TaMn2AlB4 in Pmmm by PBEsol+SOC (remark: another spin order may be lower) => net magnetic moment 2.18 μB/formula unit
Na2Li3AuSb2 in P63/mmc by r2SCAN => magnetic moment 0.00 μB per formula unit
cubic La4As3Te in Pm-3m, No. 221 by r2SCAN => net moment per formula unit 0.00 μB
orthorhombic CuSeO4 in Cmcm, No. 63 by PBE+D3(BJ) (remark: other calculations of this phase find no net moment) => magnetic moment 1.00 μB per formula unit
hexagonal In12SrO19 in P6_3/mmc, No. 194 by r²SCAN+rVV10 => magnetic moment 0.00 μB per formula unit
hexagonal Pt2Re2WC2 in P6_3/mmc, No. 194 by r2SCAN => total spin moment per formula unit 0.00 μB
monoclinic PuAcK2O6 in P2_1/c, No. 14 by r²SCAN+U => total magnetic moment 0.00 μB/formula unit
Fe2(SeO3)2(SeO4) in P-1 by r²SCAN+U => net magnetic moment 0.00 μB/formula unit
rhombohedral Al2O3 in R-3m, No. 166 by r2SCAN => magnetic moment per formula unit 0.00 μB
Li3LuRh4 in Cmmm by r2SCAN => total spin moment 0.00 μB per formula unit
tetragonal BiYSr4Se4 in I4/m, No. 87 by r²SCANh => total magnetic moment 0.00 μB per formula unit
Sc2Fe3Os in P63/mmc by r2SCAN => total magnetic moment 6.10 μB per formula unit
monoclinic SnCu2S3 by PBE => total magnetization per formula unit 0.00 Bohr magnetons
cubic ZrSc in Fd-3m, No. 227 by r²SCAN+rVV10 => magnetic moment 0.00 μB/formula unit
pyrochlore Ta2Cd2O7 by HSE06 => total magnetic moment 0.00 μB per formula unit
Yb2Co(SO4)2(TeO3)2 in P-1 by r²SCAN+U => total spin moment per formula unit 1.00 μB
tetragonal CuDyP2 in I-4m2, No. 119 by PBEsol (remark: another spin order may be lower) => total magnetization per formula unit 4.64 Bohr magnetons
tetragonal CoW2Ta2 in I4/mmm, No. 139 by r2SCAN (remark: not the ground state) => total spin moment per formula unit 1.76 μB
Ba3CuSb2O9 in C2/m by r²SCAN+U => magnetic moment per formula unit 0.00 μB
rhombohedral Ga2Zr5C3 in R-3m, No. 166 by PBEsol => magnetic moment per formula unit 0.00 μB
YbAlSi in P-6m2 by r2SCAN => net moment per formula unit 0.00 μB
NaLaGe in Pnma by HSE06 => net moment per formula unit 0.00 μB
tetragonal Ni4FeGdSi3 in P4/mmm, No. 123 by r2SCAN => net moment per formula unit 11.19 μB
TiCuAl in Cmcm by PBE => total magnetic moment 1.09 μB per formula unit